First-principles data

| Formula | Space group | Theory | Unit cell volume (hexagonal axes, Z = 3) [Å³] |
|---|---|---|---|
| Lu7Zr8N16 | R-3m | r²SCAN | 1183 |